First-principles data

Formula	Space group	Method	Result
BiHgLi2	F-43m	DFT-PBE	volume of the conventional unit cell (Z = 4) 371.3 Å³; volume per atom 23.21 Å³
NiF5	C2/c	DFT (LDA)	cell volume V 228.6 Å³; number of formula units Z 4; volume per atom 9.525 Å³
Be5MgS2Te4	P3m1	DFT-HSE06	cell volume V (12 atoms) 253.7 Å³
AlFe8	I4/mmm	PET-OMat-S (machine-learned potential)	cell volume V 208.6 Å³; number of atoms in the cell 18; volume per atom 11.59 Å³
SrSbPO6	P312	SevenNet-0 (machine-learned potential)	cell volume V (Z = 1) 117.7 Å³
HfZr2GeO8	Pmm2	DFT-PBE	conventional cell volume 135.0 Å³; number of atoms in the cell 12
CuMg2Ca	P4/nmm	DFT-r2SCAN	unit cell volume 186.4 Å³; number of formula units Z 2
W3MgO8	C2/m	r²SCAN+U	volume of the unit cell 272.6 Å³; number of formula units Z 2
cubic NiLaO3	-	DFT-r2SCAN	unit-cell volume (5 atoms) 55.09 Å³
η-carbide-type Ni2Ti4O	-	DFT-r2SCAN	unit cell volume 1437 Å³; number of atoms in the cell 112
Cd5Se4Te	I4/mmm	MACE-MPA-0 (machine-learned potential)	unit cell volume 496.6 Å³; number of atoms in the cell 20; volume per atom 24.83 Å³
Zn8SSe2Te5	Pmm2	DFT-PBEsol	cell volume V 405.4 Å³; number of formula units Z 1
Au2Ti3N2	R-3m	DFT-r2SCAN	unit-cell volume (hexagonal axes) 271.9 Å³; number of formula units Z 3; volume per atom 12.95 Å³
Zn3Mg2S2Se3	R3m	DFT-r2SCAN	cell volume (hexagonal axes) 682.4 Å³; number of atoms in the cell 30
CaSn2Se3	P-3m1	DFT-PBEsol	unit-cell volume 158.5 Å³; number of atoms in the cell 6
RaO	P63/mmc	DFT-r2SCAN	conventional cell volume (4 atoms) 109.7 Å³
AlVO3	R32	MACE-MPA-0 (machine-learned potential)	volume of the conventional unit cell (hexagonal axes) 289.1 Å³; number of atoms in the cell 30
Y3LaTe4O4	C2	SevenNet-0 (machine-learned potential)	unit cell volume 525.3 Å³; number of atoms in the cell 24; volume per atom 21.89 Å³
Zn4PtCa2Ge3	P-4m2	DFT-r2SCAN	unit cell volume (Z = 1) 185.3 Å³
La3Ca2Ge5	P-1	DFT-r2SCAN	conventional cell volume 532.0 Å³; number of formula units Z 2; volume per atom 26.60 Å³
W2Mo2CrC5	Amm2	PET-OMat-S (machine-learned potential)	unit cell volume 201.4 Å³; number of formula units Z 2; volume per atom 10.07 Å³
V6Ti6N11	C2/m	DFT-r2SCAN	unit cell volume 434.7 Å³; number of atoms in the cell 46
Ca2NI	R-3m	MACE-MPA-0 (machine-learned potential)	unit cell volume (hexagonal axes) 277.4 Å³; number of atoms in the cell 12; volume per atom 23.12 Å³
Al4ZnS7	Pmn21	r²SCAN+rVV10	cell volume V (Z = 2) 577.9 Å³; volume per atom 24.08 Å³
Ag2ZnI4	I-4	DFT-r2SCAN	unit cell volume (Z = 2) 502.7 Å³; volume per atom 35.91 Å³
RbCsAt2	R-3m	DFT-r2SCAN	volume of the conventional unit cell (hexagonal axes, 12 atoms) 702.6 Å³
LaPtP	P63/mmc	DFT-PBE	volume of the unit cell 128.2 Å³; number of formula units Z 2
HfZr2Se6	Immm	DFT-PBEsol	unit cell volume 405.4 Å³; number of atoms in the cell 18
Hf4Sc12N15	Im-3m	DFT-r2SCAN	volume of the unit cell 730.4 Å³; number of atoms in the cell 62
TiRb2BrCl5	I4mm	DFT-HSE06	conventional cell volume 537.8 Å³; number of atoms in the cell 18; volume per atom 29.88 Å³
BSe	Fmm2	rVV10	unit cell volume 269.0 Å³; number of formula units Z 8
BiAlRbH	R3m	DFT-PBEsol	cell volume (hexagonal axes) 340.1 Å³; number of atoms in the cell 12; volume per atom 28.35 Å³